r2SCAN+rVV10 run on 1T-TaS2 [P-3m1] finished: spectral extent of optical hyperbolicity = 0.39 eV, mean imaginary part of the interband dielectric function from 800 to 2500 nm = 5.1
r2SCAN+rVV10 run on Fd-3m Si(100) covered by R-3m YOF(0001), lattice match 3 finished: smallest cross-interface atomic separation = 1.74 Å, interface dipole = -1.71 eV
r2SCAN+U run on Sr2CoO4 [P1] finished: V/N = 13 Å³/atom
HSE06 with spin–orbit coupling run on In2GeTe [I-42d] finished: thermoelectric power of the undoped crystal parallel to the a axis at 300 K = -501 μV K⁻¹, thermoelectric power of the undoped crystal parallel to the a axis at 600 K = -255 μV K⁻¹, thermoelectric power of the undoped crystal parallel to the a axis at 900 K = -170 μV K⁻¹, intrinsic c-axis thermopower at 300 K = -516 μV K⁻¹, intrinsic c-axis thermopower at 600 K = -253 μV K⁻¹, intrinsic c-axis thermopower at 900 K = -168 μV K⁻¹